* Sm2BiO2 [I4/mmm]: r2SCAN+rVV10, from the Fermi surface average plasma frequency ωp 4.59 eV
* MoCoB [Pnma]: r2SCAN, from the Fermi surface average plasma frequency ωp 1.94 eV
* SbTe3 [Im-3m]: r2SCAN+rVV10, from the Fermi surface average plasma frequency ωp 9.39 eV